With DFT-r2SCAN, we obtain for CoIr2 [P-62m] a cell volume V of 118.5 Å³ and a number of formula units Z of 3.
With DFT-r2SCAN, we obtain for barium hafnium sulfide [Cmmm] a cell volume V (20 atoms) of 500.7 Å³.